HSE06+BSE run on SrAlInSnO₆ in No. 146, (112̄0) in-plane biaxial strain of +2%, no out-of-plane cell relaxation finished: refractive index at 589 nm including excitonic effects = 1.959
HSE06+BSE run on KRbNa₂S₂ in No. 99 finished: refractive index at 589 nm including excitonic effects = 2.232